* Sc₆AsTe₃Se₂ [C2/m]: r2SCAN nearest neighbours (Sc–As) 2.65 Å, nearest neighbours (Sc–Se) 2.73 Å, nearest neighbours (Sc–Te) 2.97 Å